First-principles data

Compound & Symmetry & Case & Functional & Remark & Result & experiment \\
\hline
Rh₂ZrSi & Pnma, No. 62 & - & r²SCAN & - & shear modulus 67 GPa; Young's modulus 181 GPa & - \\
Ti₃Ru₅P₄ & Pm, No. 6 & - & r²SCAN & - & states at the Fermi level per eV per atom of its element (Ti 3d) 0.96; states at the Fermi level per eV per atom of its element (Ru 4d) 0.50; states at the Fermi level per eV per atom of its element (P 3p) 0.11 & - \\
Th₅InAs₄ & Cmcm, No. 63 & - & r²SCAN & - & net moment 0.0 μB/atom & - \\
Ti₃TaZn₂ & Pmmm, No. 47 & - & r²SCAN & - & log moment slope with log volume 2.36; hydrostatic bulk modulus 123 GPa & - \\
Pd4In & C2/m & - & r²SCAN & - & field gradient Vzz (In) -1.97 ×10²¹ V/m²; field gradient's asymmetry (In) 0.31; quadrupole coupling size (In) 36.8 MHz; highest NQR line (In) 6.09 MHz & - \\
GeSe & R-3m & electrons & HSE06 + SOC & - & Seebeck coefficient at 300 K (doping 1e+18 per cm³) -341 μV/K; Seebeck coefficient at 300 K (doping 1e+19 per cm³) -317 μV/K; Seebeck coefficient at 300 K (doping 1e+20 per cm³) -142 μV/K; Seebeck coefficient at 300 K (doping 1e+21 per cm³) -38 μV/K & - \\
TiRuRhIn & F4̄3m, No. 216 & - & HSE06 & - & calculated band gap with spin-orbit coupling 0.00 eV & - \\
TlClO₄ & Pnma, No. 62 & - & r²SCAN & - & rms displacement along one axis at 298 K (Tl) 0.199 Å; rms displacement along one axis at 298 K (Cl) 0.175 Å; rms displacement along one axis at 298 K (O) 0.226 Å & - \\
SrAl₂C₂ & I4/mmm, No. 139 & - & r²SCAN & - & net moment 0.0 μB/atom & - \\
Li2TlPO4 & I-42m & - & HISS+SOC & without LO-TO splitting & top optical phonon 1034 cm-1 & - \\
ordered MgSe₀.₅S₀.₅ & P3m1, No. 156 & F on the Se site, in the growth regime where the defect forms most readily & r2SCAN with HSE06 band edges & further charges may be stable & formation energy with Fermi level at valence band top (charge +1) -1.56 eV; formation energy with Fermi level at valence band top (charge -1) 5.30 eV & - \\
AgRuF₅ & C2/c, No. 15 & - & r²SCAN & - & energy above hull 15 meV/atom; cohesive energy 3.70 eV/atom; density 4.70 g/cm³ & - \\
Pd on Ge(001) & - & - & r2SCAN with HSE06 band edges & - & electron barrier 0.588 eV; hole barrier 0.0651 eV & Pd on Ge: Schottky barrier for electrons 0.463 eV (single crystal, (111) face, 2.5e+15 carriers per cm³, 298 K, Sb-doped n-type, mean of Gaussian distribution over contacts, C-V) \\
bcc Cr(110)/trigonal TiS₂(0001) junction & - & - & r2SCAN+rVV10 & - & shortest distance across 2.28 Å; interface dipole -1.22 eV & - \\
LaAg₂BiS₄ & P2/m, No. 10 & - & r2SCAN + SOC & The undoped crystal's own electrons and holes change the coefficient by 10 μV/K or more up to 10¹⁹ per cm³ at 900 K, and the second set's often at heavier doping and lower temperature too. Those values hang on the gap, and on giving electrons and holes the same relaxation time. r2SCAN usually makes a gap too narrow. HSE06 gives these bands a gap of 1.05 eV & undoped conductivity over relaxation time (best conducting, 600 K) 0.0087 ×10¹⁸ per Ω m s; undoped conductivity over relaxation time (best conducting, 900 K) 0.21 ×10¹⁸ per Ω m s; undoped conductivity over relaxation time (second, 600 K) 0.0062 ×10¹⁸ per Ω m s; undoped conductivity over relaxation time (second, 900 K) 0.13 ×10¹⁸ per Ω m s; undoped conductivity over relaxation time (third, 600 K) 0.0034 ×10¹⁸ per Ω m s; undoped conductivity over relaxation time (third, 900 K) 0.078 ×10¹⁸ per Ω m s & - \\
ZnAl2Se4 & I-42m & - & PBEsol & - & lowest optical phonon at the zone centre (negative if imaginary) 84.85 cm⁻¹; mean lattice thermal conductivity at 300 K 8.053 W/(m K); lattice thermal conductivity across the c axis at 300 K 8.725 W/(m K); lattice thermal conductivity along the c axis at 300 K 6.709 W/(m K); mean lattice thermal conductivity at 300 K with a single isotope of each element 8.383 W/(m K) & - \\